formula  space group  method  result
In3GaAl2As6  P3m1  r2SCAN+D4  conventional cell volume (12 atoms) 304.3 Å³
La3RhIn3Sn2  P-62m  PBEsol  cell volume 232.1 Å³; number of formula units Z 1
Ru2Co2Cu2AlGa  P4mm  PBEsol  unit cell volume 96.70 Å³; number of formula units Z 1
intermetallic Ba<sub>2</sub>Al  I4/mmm  HSE06  volume of the unit cell 274.1 Å³; number of formula units Z 2
BaTl2As2  R-3m  PET-OMat-S (machine-learned potential)  unit cell volume (hexagonal axes) 501.2 Å³; number of atoms in the cell 15
SiSn  R3m  SevenNet-0 (machine-learned potential)  conventional cell volume (hexagonal axes, 30 atoms) 831.4 Å³; volume per atom 27.71 Å³
tantalum tungsten silicide (TaWSi<sub>2</sub>)  Amm2  HSE06  unit cell volume (8 atoms) 117.0 Å³
titanium zinc tin carbide (Ti<sub>4</sub>ZnSnC<sub>2</sub>)  P-6m2  PBE  unit cell volume 116.0 Å³; number of atoms in the cell 8
Ca<sub>2</sub>Ga(CN<sub>2</sub>)<sub>2</sub>N  Pm  r²SCAN  unit cell volume (Z = 2) 266.4 Å³
mercury cadmium zinc telluride (HgCd<sub>2</sub>Zn<sub>3</sub>Te<sub>6</sub>)  P3m1  HSE06  cell volume (Z = 1) 385.6 Å³
NaGe<sub>2</sub>H<sub>3</sub>O<sub>5</sub>  P1  HSE06  unit cell volume (Z = 1) 153.0 Å³
intermetallic Ca<sub>3</sub>Tl<sub>4</sub>Al<sub>2</sub>  C2/m  PBEsol  unit cell volume 459.7 Å³; number of formula units Z 2; volume per atom 25.54 Å³
Si2CSn  P2/m  PBEsol  unit cell volume 146.7 Å³; number of formula units Z 2
SbF<sub>3</sub>  Imm2  r2SCAN+D3  unit cell volume (Z = 2) 126.4 Å³
Ag2Se  Pn-3m  LDA  cell volume V 168.1 Å³; number of formula units Z 2
zinc beryllium telluride (ZnBeTe<sub>2</sub>)  I-42d  r²SCAN  unit-cell volume (Z = 4) 406.7 Å³
strontium palladium oxide (SrPdO<sub>3</sub>)  P6<sub>3</sub>/mmc  SCAN  unit cell volume (Z = 2) 135.0 Å³
sodium beryllium zinc phosphide (NaBe<sub>2</sub>Zn<sub>2</sub>P<sub>3</sub>)  C2/m  MACE-MPA-0 (machine-learned potential)  unit cell volume (16 atoms) 268.6 Å³
niobium tungsten oxide (NbWO<sub>4</sub>)  Cmmm  PBE  volume of the conventional unit cell 139.8 Å³; number of atoms in the cell 12
potassium indium phosphide (K<sub>3</sub>InP<sub>2</sub>)  Ibam  HSE06  unit-cell volume (24 atoms) 762.7 Å³; volume per atom 31.78 Å³
LiNi2AsP  Cmcm  SOGGA11  unit cell volume (Z = 4) 288.2 Å³
SrCu<sub>3</sub>S<sub>3</sub>O  Pm  PBEsol  unit cell volume (8 atoms) 151.3 Å³
BaAgBi  P63/mmc  r²SCAN  conventional cell volume 200.7 Å³; number of formula units Z 2
Sr<sub>2</sub>CAs<sub>2</sub>ClBr  Cm  PBEsol  cell volume V 397.9 Å³; number of formula units Z 2